Computed values

Compound	Symmetry	System	Method	E_onset (α = 10 μm⁻¹) [eV]	589 nm reflectivity [%]	RI at 589 nm	Optical constant k at λ = 589 nm	RI at 193 nm	Optical constant k at λ = 193 nm
As2BaHfO8	P-3m1	on the lattice of BaHfP2O8	PBEsol	5.288	10.14	1.934	0.000	2.357	0.693
B4C2SSe	I-4	-	rMGGAC	4.652	22.22	2.784	0.002	4.327	1.347